Simulation summary

Cu4SnP10 (space group R3m, no. 160) by HSE06+SOC → undoped Seebeck coefficient at 600 K in the density-of-states scattering model -797 μV/K, undoped Seebeck coefficient at 900 K in the density-of-states scattering model -556 μV/K
Ag2TeS (space group Cmc21, no. 36) by HSE06+SOC → undoped Seebeck coefficient at 300 K in the density-of-states scattering model -2 μV/K, undoped Seebeck coefficient at 600 K in the density-of-states scattering model -3 μV/K, undoped Seebeck coefficient at 900 K in the density-of-states scattering model -2 μV/K
CaLa2Ta2N6 (space group I4/mmm, no. 139) by HSE06+SOC → undoped Seebeck coefficient at 600 K in the density-of-states scattering model -554 μV/K, undoped Seebeck coefficient at 900 K in the density-of-states scattering model -333 μV/K
Ba2AgSi3 (space group Fddd, no. 70) by r²SCAN+SOC (remark: The undoped crystal's own electrons and holes change the coefficient by 10 μV/K or more up to 10¹⁹ per cm³ at 300 K, up to 10²⁰ at 600 K and up to 10²¹ at 900 K, and the second set's often at heavier doping and lower temperature too. Those values, of which some even have their sign reversed, hang on the gap, and on giving electrons and holes the same relaxation time. r2SCAN usually makes a gap too narrow) → undoped Seebeck coefficient at 300 K in the density-of-states scattering model -144 μV/K, undoped Seebeck coefficient at 600 K in the density-of-states scattering model -93 μV/K, undoped Seebeck coefficient at 900 K in the density-of-states scattering model -70 μV/K
Cu2CdGeSeS3 (space group Cm, no. 8) by r²SCAN+SOC (remark: The undoped crystal's own electrons and holes change the coefficient by 10 μV/K or more up to 10¹⁸ per cm³ at 600 K and up to 10¹⁹ at 900 K, and the second set's often at heavier doping and lower temperature too. Those values, of which some even have their sign reversed, hang on the gap, and on giving electrons and holes the same relaxation time. r2SCAN usually makes a gap too narrow. HSE06 gives these bands a gap of 1.40 eV) → undoped Seebeck coefficient at 600 K in the density-of-states scattering model -472 μV/K, undoped Seebeck coefficient at 900 K in the density-of-states scattering model -297 μV/K
CaSb2Te4 (space group R-3m, no. 166) by HSE06+SOC → undoped Seebeck coefficient at 300 K in the density-of-states scattering model -481 μV/K, undoped Seebeck coefficient at 600 K in the density-of-states scattering model -301 μV/K, undoped Seebeck coefficient at 900 K in the density-of-states scattering model -206 μV/K
cadmium sulfide (CdS) (space group R3m, no. 160) by r²SCAN+SOC → undoped Seebeck coefficient at 900 K in the density-of-states scattering model -898 μV/K
As2TeSe2 (space group R-3m, no. 166) by HSE06+SOC → undoped Seebeck coefficient at 300 K in the density-of-states scattering model -828 μV/K, undoped Seebeck coefficient at 600 K in the density-of-states scattering model -426 μV/K, undoped Seebeck coefficient at 900 K in the density-of-states scattering model -284 μV/K
CaGaSn (space group P63/mmc, no. 194) by HSE06+SOC → undoped Seebeck coefficient at 300 K in the density-of-states scattering model 18 μV/K, undoped Seebeck coefficient at 600 K in the density-of-states scattering model 23 μV/K, undoped Seebeck coefficient at 900 K in the density-of-states scattering model 24 μV/K
Ba4Bi2O (space group I4mm, no. 107) by HSE06+SOC → undoped Seebeck coefficient at 300 K in the density-of-states scattering model 14 μV/K
Be2SnSiP4 (space group I-4, no. 82) by HSE06+SOC → undoped Seebeck coefficient at 900 K in the density-of-states scattering model -236 μV/K
CaTe2 (space group I4/mcm, no. 140) by HSE06+SOC → undoped Seebeck coefficient at 300 K in the density-of-states scattering model 908 μV/K, undoped Seebeck coefficient at 600 K in the density-of-states scattering model 477 μV/K, undoped Seebeck coefficient at 900 K in the density-of-states scattering model 323 μV/K
Al2Te5 (space group I4/m, no. 87) by HSE06+SOC → undoped Seebeck coefficient at 900 K in the density-of-states scattering model -606 μV/K
rock salt titanium carbide by r²SCAN+SOC (remark: The undoped crystal's own electrons and holes change the coefficient by 10 μV/K or more up to 10²¹ per cm³ at 300 K, up to 10²¹ at 600 K and up to 10²¹ at 900 K, and the second set's often at heavier doping and lower temperature too. Those values, of which some even have their sign reversed, hang on the overlap, and on giving electrons and holes the same relaxation time. r2SCAN can close a real gap. HSE06 gives these bands no gap) → undoped Seebeck coefficient at 300 K in the density-of-states scattering model -3 μV/K, undoped Seebeck coefficient at 600 K in the density-of-states scattering model -4 μV/K, undoped Seebeck coefficient at 900 K in the density-of-states scattering model -5 μV/K
CsGa3 (space group I-4m2, no. 119) by HSE06+SOC → undoped Seebeck coefficient at 300 K in the density-of-states scattering model -246 μV/K, undoped Seebeck coefficient at 600 K in the density-of-states scattering model -143 μV/K, undoped Seebeck coefficient at 900 K in the density-of-states scattering model -105 μV/K
In2Te2S (space group I41md, no. 109) by HSE06+SOC → undoped Seebeck coefficient at 900 K in the density-of-states scattering model -369 μV/K
CaBi4S7 (space group Cm, no. 8) by r²SCAN+SOC (remark: The undoped crystal's own electrons and holes change the coefficient by 10 μV/K or more up to 10¹⁹ per cm³ at 900 K, and the second set's often at heavier doping and lower temperature too. Those values, of which some even have their sign reversed, hang on the gap, and on giving electrons and holes the same relaxation time. r2SCAN usually makes a gap too narrow. HSE06 gives these bands a gap of 1.00 eV) → undoped Seebeck coefficient at 600 K in the density-of-states scattering model -458 μV/K, undoped Seebeck coefficient at 900 K in the density-of-states scattering model -387 μV/K
Ta2Rh2InSb (space group I-42d, no. 122) by HSE06+SOC → undoped Seebeck coefficient at 600 K in the density-of-states scattering model -264 μV/K, undoped Seebeck coefficient at 900 K in the density-of-states scattering model -294 μV/K
ZrCl (space group R-3m) by HSE06+SOC → undoped Seebeck coefficient at 300 K in the density-of-states scattering model 95 μV/K, undoped Seebeck coefficient at 600 K in the density-of-states scattering model 88 μV/K, undoped Seebeck coefficient at 900 K in the density-of-states scattering model 82 μV/K
BeSnAsP (space group I212121, no. 24) by r²SCAN+SOC (remark: The undoped crystal's own electrons and holes change the coefficient by 10 μV/K or more up to 10¹⁸ per cm³ at 900 K, and the second set's often at heavier doping and lower temperature too. Those values hang on the gap, and on giving electrons and holes the same relaxation time. r2SCAN usually makes a gap too narrow. HSE06 gives these bands a gap of 1.33 eV) → undoped Seebeck coefficient at 600 K in the density-of-states scattering model 326 μV/K, undoped Seebeck coefficient at 900 K in the density-of-states scattering model 160 μV/K
GaGeAsS (space group P3m1, no. 156) by r²SCAN+SOC (remark: The undoped crystal's own electrons and holes change the coefficient by 10 μV/K or more up to 10¹⁸ per cm³ at 900 K, and the second set's often at heavier doping and lower temperature too. Those values hang on the gap, and on giving electrons and holes the same relaxation time. r2SCAN usually makes a gap too narrow. HSE06 gives these bands a gap of 1.50 eV) → undoped Seebeck coefficient at 600 K in the density-of-states scattering model 233 μV/K, undoped Seebeck coefficient at 900 K in the density-of-states scattering model 248 μV/K
antiperovskite Mg3BiN by r²SCAN+SOC (remark: The undoped crystal's own electrons and holes change the coefficient by 10 μV/K or more up to 10¹⁸ per cm³ at 900 K, and the second set's often at heavier doping and lower temperature too. Those values hang on the gap, and on giving electrons and holes the same relaxation time. r2SCAN usually makes a gap too narrow. HSE06 gives these bands a gap of 0.80 eV) → undoped Seebeck coefficient at 600 K in the density-of-states scattering model -45 μV/K, undoped Seebeck coefficient at 900 K in the density-of-states scattering model -62 μV/K
CuIn3P2Te2 (space group P-4m2) by r²SCAN+SOC (remark: The undoped crystal's own electrons and holes change the coefficient by 10 μV/K or more up to 10¹⁹ per cm³ at 600 K and up to 10¹⁹ at 900 K, and the second set's often at heavier doping and lower temperature too. Those values, of which some even have their sign reversed, hang on the gap, and on giving electrons and holes the same relaxation time. r2SCAN usually makes a gap too narrow. HSE06 gives these bands a gap of 0.66 eV) → undoped Seebeck coefficient at 300 K in the density-of-states scattering model -360 μV/K, undoped Seebeck coefficient at 600 K in the density-of-states scattering model -177 μV/K, undoped Seebeck coefficient at 900 K in the density-of-states scattering model -118 μV/K